Boltzmann equation in r2SCAN+U run on alpha-MnMoO4-type CrVO4 (remark: without scattering by spins) finished: κ_lat anisotropy ratio (max/min) at 300 K from BTE calculations using r2SCAN with a Hubbard U correction = 1.25, lattice thermal conductivity along the least conductive direction at 300 K (BTE, r2SCAN+U) = 8.28 W/m-K, average κ_lat (r2SCAN+U, 300 K) = 9.28 W/m-K